Computed values

r2SCAN run on Ba3Bi2RuO9 [No. 2] finished: mean Bader basin volume (Ba) = 23.3 Å³, mean Bader basin volume (Bi) = 15.2 Å³, mean Bader basin volume (Ru) = 9.9 Å³, mean Bader basin volume (O) = 13.9 Å³